First-principles data

Calculations on AgLi2PSe4 (space group I-42m) with DFT-LDA yield a unit cell volume (Z = 2) of 352.9 Å³. With GGA-PBEsol, we obtain for 3R-CaSi2 (space group R-3m) a unit cell volume (hexagonal axes) of 197.3 Å³, a number of atoms in the cell of 9 and a volume per atom of 21.92 Å³. Calculations on Ag8Al (space group I4/mmm) with r²SCAN yield a unit cell volume of 306.4 Å³, a number of atoms in the cell of 18 and a volume per atom of 17.02 Å³. With GGA-PBEsol, we obtain for HfSrZn2 (space group P4/mmm) a unit cell volume (4 atoms) of 84.93 Å³ and a volume per atom of 21.23 Å³. With r2SCAN+rVV10, we obtain for CdRbSe3Tl (space group C2/c) a unit cell volume of 3090 Å³ and a number of atoms in the cell of 96. Calculations on AgZn2Zr3 (space group P4/mmm) with DFT-LDA (remark: doubtful: it relaxed to a cell whose proportions differ from the given one's by over 8%) yield a unit cell volume (6 atoms) of 105.8 Å³. With r2SCANh, we obtain for BeO32Te8Zn7 (space group C2) a unit cell volume of 1052 Å³, a number of atoms in the cell of 96 and a volume per atom of 10.96 Å³. With r²SCAN, we obtain for B2MgO4 (space group R-3) a unit cell volume (hexagonal axes, 126 atoms) of 1052 Å³ and a volume per atom of 8.350 Å³.